Computed values

| crystal | symmetry | functional | average volume per atom [Å3/atom] |
|---|---|---|---|
| NiCu4 | I4/m, tetragonal | HSE06 | 11.6 |
| Fe3CoNi2 | Cmmm | r2SCAN | 11.4 |
| HgPb2I2Cl2 | Cm, monoclinic | PBEsol | 37.0 |
| Ta3ZrW2 | P4/mmm, tetragonal | HSE06 | 18.0 |